{"formula": "Al1 In1 O3", "sg": "P6₃/mmc", "case": "hole transport", "xc": "HSE06 + spin-orbit coupling", "thermopower S with 1e+18 carriers/cm³ at 900 K [μV K⁻¹]": 865, "thermopower S with 1e+19 carriers/cm³ at 900 K [μV K⁻¹]": 666, "thermopower S with 1e+20 carriers/cm³ at 900 K [μV K⁻¹]": 468, "thermopower S with 1e+21 carriers/cm³ at 900 K [μV K⁻¹]": 273}
{"formula": "MgTe2O5", "sg": "Pbcn", "case": "holes", "xc": "HSE06 + spin-orbit coupling", "thermopower S with 1e+18 carriers/cm³ at 900 K [μV K⁻¹]": 600, "thermopower S with 1e+19 carriers/cm³ at 900 K [μV K⁻¹]": 403, "thermopower S with 1e+20 carriers/cm³ at 900 K [μV K⁻¹]": 212, "thermopower S with 1e+21 carriers/cm³ at 900 K [μV K⁻¹]": 70}
{"formula": "calcium oxalate", "sg": "Pmna", "case": "hole transport", "xc": "HSE06 + spin-orbit coupling", "remark": "The holes are so heavy that they may hop rather than move in bands, which the calculation assumes", "thermopower S with 1e+18 carriers/cm³ at 900 K [μV K⁻¹]": 792, "thermopower S with 1e+19 carriers/cm³ at 900 K [μV K⁻¹]": 594, "thermopower S with 1e+20 carriers/cm³ at 900 K [μV K⁻¹]": 395, "thermopower S with 1e+21 carriers/cm³ at 900 K [μV K⁻¹]": 191}
{"formula": "post-perovskite calcium stannate", "case": "conduction electrons", "xc": "HSE06 + spin-orbit coupling", "thermopower S with 1e+18 carriers/cm³ at 900 K [μV K⁻¹]": -501, "thermopower S with 1e+19 carriers/cm³ at 900 K [μV K⁻¹]": -306, "thermopower S with 1e+20 carriers/cm³ at 900 K [μV K⁻¹]": -130}